Compound, Space group, Case, Functional, Result
tetragonal ZrNb, P4/nmm, -, r2SCAN, CIE L* 80; CIE a* 4; CIELAB b* 3; chroma in the CIE L*a*b* colour space 5
monoclinic MoSb11As12Te36, Pm, -, r²SCAN+rVV10, cell volume per atom 31.2 Å³/atom
orthorhombic Mg2InPN4, Pmn21, "In-site Pr, chemical potential limit: equilibrium with host decomposition phases", r²SCAN with HSE06 band edges, E_form at the VBM (q = +1) 0.38 eV; E_form at the VBM (q = 0) 0.48 eV
tetragonal CrNi3Pt12, P4/mmm, -, r2SCAN, Cr 3d electron count per atom (filled states) 4.9; centroid of the occupied Cr 3d PDOS (EF = 0) -2.24 eV; Ni 3d electron count per atom (filled states) 8.7; centroid of the occupied Ni 3d PDOS (EF = 0) -1.99 eV; Pt 5d electron count per atom (filled states) 8.9; centroid of the occupied Pt 5d PDOS (EF = 0) -3.66 eV